Simulation summary

Within r2SCAN+U, Gd2NiMnO6 (space group P21/c) (remark: the magnetic order is undecided) is found to have a magnetic moment of 5.0 μB/formula unit.
Within r2SCAN+rVV10, Mo3As5 (space group Cm) is found to have a total spin moment per formula unit of 0.00 μB.